Formula  Symmetry  Case  Theory  Remark  Result
Ti$_5$V$_2$O$_{13}$  P-1, No. 2  temperature: 300  Boltzmann equation in r²SCAN+U  -  mean fractional phonon linewidth ⟨Γ/ω⟩ at T = 300 K from r²SCAN+U 4.2 %; κ$_C$/(κ$_P$ + κ$_C$) at T = 300 K (r2SCAN+U phonon BTE) 31.51 %
TaW  Fd-3m, No. 227  -  DFT (r2SCAN)  -  volume per atom 16.8 Å3/atom
Sc$_4$Zr$_2$Sn$_3$N$_3$  C2/c, No. 15  -  DFT (r2SCAN)  -  Sc 3d contribution to N(E$_F$) in states per eV per Sc atom 0.38; Zr 4d contribution to N(E$_F$) in states per eV per Zr atom 0.63; Sn 5s contribution to N(E$_F$) in states per eV per Sn atom 0.025; Sn 5p contribution to N(E$_F$) in states per eV per Sn atom 0.24; N 2p contribution to N(E$_F$) in states per eV per N atom 0.046
Sc$_2$Ir$_2$Zn  Immm, No. 71  193Ir Mössbauer spectrum  DFT (r2SCAN)  -  Ir Mössbauer shift δ (w.r.t. Ir metal) 1.57 mm/s
glassy Ge$_{28}$Si$_{10}$As$_{10}$Se$_{52}$  -  -  r²SCAN+rVV10  a learned potential made the glass  density ρ 4.23 g/cm^3
Y$_3$MgRh$_3$Zn$_2$  Amm2, No. 38  -  DFT (r2SCAN)  metallic, and in good metals electrons carry most of the heat  Wiedemann–Franz estimate of κ$_e$ at T = 300 K 21 W/(m K); K/G 2.83; longitudinal sound velocity 4.59 km s⁻¹; shear sound velocity 2.25 km s⁻¹; mean acoustic wave velocity 2.53 km s⁻¹; Debye characteristic temperature 280 K; minimum lattice contribution to the thermal conductivity 0.70 W/(m K)
RbLaZnBr$_6$  P-31c, No. 163  -  r²SCAN+rVV10  -  energy above the convex hull 104 meV per atom; E$_{coh}$ 3.46 eV per atom; density ρ 3.91 g/cm^3
K$_2$PaSe$_3$  C2/m, No. 12  -  hybrid DFT (HSE06)  -  computed E$_g$ (direct) 2.52 eV